{"compound": "Nb4VRh5", "space_group": "P4/mmm", "system": "-1.5% biaxial strain in the (001) plane", "method": "r2SCAN meta-GGA", "remark": "doubtful", "strain energy Es [meV per atom]": 8.182}